{"compound": "calcium iridium boride (CaIr4B4)", "space_group": "#137", "method": "DFT-r2SCAN", "principal EFG component Vzz at the Ca site [×10²¹ V/m²]": -3.10, "asymmetry parameter of the electric field gradient at Ca": 0.00, "magnitude of e²qQ/h at the Ca site [MHz]": 3.06, "max. NQR freq. (Ca) [MHz]": 0.655, "principal EFG component Vzz at the B site [×10²¹ V/m²]": 0.52}